- jarosite (Fe₃H₆KO₁₄S₂): r2SCAN+U K-projected mean phonon frequency 132 cm^-1, Fe-projected mean phonon frequency 248 cm^-1, H-projected mean phonon frequency 1662 cm^-1, S-projected mean phonon frequency 678 cm^-1, O-projected mean phonon frequency 477 cm^-1
- AgMgCr4Se8 (F-43m): DFT-r2SCAN Ag-projected mean phonon frequency 97 cm^-1, Mg-projected mean phonon frequency 245 cm^-1, Cr-projected mean phonon frequency 206 cm^-1, Se-projected mean phonon frequency 151 cm^-1
- triclinic B₂NiO₆V (P-1, #2): r2SCAN+U Ni-projected mean phonon frequency 216 cm^-1, V-projected mean phonon frequency 319 cm^-1, B-projected mean phonon frequency 875 cm^-1, O-projected mean phonon frequency 530 cm^-1
- scheelite-type barium tungstate (I4₁/a, #88): DFT-r2SCAN Ba-projected mean phonon frequency 102 cm^-1, W-projected mean phonon frequency 191 cm^-1, O-projected mean phonon frequency 438 cm^-1